Computed values

We ran DFT-PBE on antifluorite dicalcium silicide and found that its cell volume (Z = 4) is 369.0 Å³.